| Compound | Symmetry | Case | Functional | Remark | Result |
|---|---|---|---|---|---|
| monoclinic C<sub>2</sub>H<sub>5</sub>ClN<sub>4</sub> | P2<sub>1</sub>/c | - | r2SCAN+rVV10 | - | energy spacing of the two uppermost valence bands 0.00 eV |
| tetragonal Y<sub>3</sub>Rh<sub>2</sub>Pt | P4/mmm | - | HSE06 hybrid DFT | - | single-crystal elastic constant C11 99.57 GPa; single-crystal elastic constant C12 138.4 GPa; single-crystal elastic constant C13 112.8 GPa; single-crystal elastic constant C33 116.1 GPa; single-crystal elastic constant C44 36.22 GPa |
| MgMnW2O8 | #2 | 2 + 2 superlattice | DFT (PBEsol) | not the ground state; doubtful | directionally averaged hole effective mass (harmonic mean) 1.490 m_0 |
| hexagonal Tb<sub>2</sub>OSeF<sub>2</sub> | P6<sub>3</sub>/m | at 600 K | r2SCAN meta-GGA | - | median mean free path Λ of thermal energy carriers 11 nm; median group velocity of heat-carrying phonons 2.2 km s⁻¹; median lifetime of the phonons responsible for heat conduction 5.3 ps |
| orthorhombic Sr<sub>3</sub>In<sub>4</sub> | Immm | - | r2SCAN meta-GGA | - | ε″ (interband, 0.5 eV) 15; ε″ (interband, 0.75 eV) 15; ε″ (interband, 1 eV) 14; ε″ (interband, 1.25 eV) 19; ε″ (interband, 1.5 eV) 21; ε″ (interband, 2 eV) 19 |
| cubic Mg<sub>2</sub>RhPt (111) | Fm-3m | outermost layer Rh, subsurface Mg and, on the other side, outermost layer Mg, subsurface Pt | r2SCAN meta-GGA | - | mean specific surface energy 2.08 J/m²; mean direction-averaged surface stress (tensile positive) 0.9 N/m |
| orthorhombic Pd(IO<sub>3</sub>)<sub>2</sub> | Pbca | native O interstitial, in equilibrium with the phases into which the crystal would decompose | r2SCAN+rVV10 with HSE06 band edges | - | E<sub>form</sub> at the VBM (q = +2) 0.57 eV; E<sub>form</sub> at the VBM (q = +1) 0.98 eV; E<sub>form</sub> at the VBM (q = 0) 1.79 eV; E<sub>form</sub> at the VBM (q = -1) 3.41 eV; E<sub>form</sub> at the VBM (q = -2) 5.34 eV |
| rhombohedral ordered ZnIn<sub>0.5</sub>Al<sub>0.5</sub> | R-3m | - | r2SCAN meta-GGA | - | bare intraband plasma frequency ħω_p 9.41 eV; lowest bare plasma energy over all polarisations 6.83 eV; lowest plasmon energy 12.43 eV; plasmonic FOM (−Re ε/Im ε) at 633 nm 0.63; α<sub>s</sub> (opaque sample) 16 %; visible transmittance T<sub>vis</sub> at a film thickness of 10 nm 8 % |
| cubic Tb<sub>3</sub>SiBr<sub>3</sub> | I4<sub>1</sub>32 | - | r2SCAN+rVV10 | - | position of the reflectivity dip 410 nm; minimum reflectance of the dip 17 % |
| Zr2W2C3 | Imm2 | on the lattice of Ti2W2C3 | HSE06 hybrid DFT | - | DOS within ~0.2 eV of E<sub>F</sub> 0.279 states/eV per atom |
| tetragonal IrPt<sub>4</sub>Ni<sub>3</sub> | I4/mmm | - | MACE-MPA-0 (machine-learned potential) | - | shear modulus (VRH average) 89.75 GPa; Young's modulus (Voigt–Reuss–Hill average) 239.7 GPa; single-crystal elastic constant C11 338.6 GPa; single-crystal elastic constant C12 203.5 GPa; single-crystal elastic constant C13 202.3 GPa; single-crystal elastic constant C33 298.2 GPa |
| trigonal BaInVF<sub>6</sub> | P3m1 | - | r2SCAN+U | - | local magnetic moment on V 1.53 μ_B |